## CoNiPd4 (Amm2)
PBEsol+DMFT results
largest lasting magnetic moment of any d shell in the paramagnetic regime: 1.913 Bohr magnetons
instantaneous d-shell moment (maximum over sites): 2.025 Bohr magnetons

## Nb2CuSrO6F (No. 119)
HSE06 + SOC results
Sa (undoped, 900 K): -720 μV/K

## Bi2Mo3O12 (P21/c), interstitial H
r2SCAN with HSE06 band edges results
donor level (1+/0) above Ev: 2.87 eV
donor ionization energy (1+/0): 0.82 eV

## inverse Heusler Fe2CoSi (F-43m), +1.5% biaxial strain in the (001) plane, other dimensions held
HSE06 results
remark: doubtful: the run may have ended in a false, metastable or unconverged electronic or spin state
lowest ω_opt(Γ) (< 0 if imaginary): -509.5 cm-1

## SnMnTl2Te4 (No. 121)
r2SCAN+rVV10 results
vibrational Helmholtz energy A_vib at 50 K: 13 meV/atom
vibrational Helmholtz energy A_vib at 100 K: 2 meV/atom
vibrational Helmholtz energy A_vib at 200 K: -35 meV/atom
vibrational Helmholtz energy A_vib at 298 K: -83 meV/atom
vibrational Helmholtz energy A_vib at 600 K: -277 meV/atom
vibrational Helmholtz energy A_vib at 1000 K: -595 meV/atom

## InSbO3 (No. 148), atomically thin sheet, 1-layer
HSEsol results
surface EA: 1.88 eV

## BaGeO3 (barium germanate) (No. 15)
r2SCAN results
single-crystal elastic constant C46: -3.7 GPa

## Cr2TaB6 (No. 191)
r2SCAN results
calculated E_gap: 0.00 eV

## NbTlB2O6 (No. 33)
HSE06 results
calculated E_gap: 4.80 eV

## CrBaCsO4 (No. 11)
r2SCAN+U shifted to the HSE06 gap results
n(0): 1.77
high-frequency dielectric constant ε∞: 3.12
n at 589 nm: 1.80
long-wavelength birefringence: 0.040
birefringence (λ = 589 nm): 0.039
direct absorption onset at α = 1 μm⁻¹: 2.66 eV

## Zn3IrTi (No. 11)
r2SCAN results
DOS(EF): 0.34 per eV per atom

## ordered SrTe0.75Se0.25 (No. 13)
r2SCAN and r2SCAN+rVV10 results
static dielectric constant κ: 10.5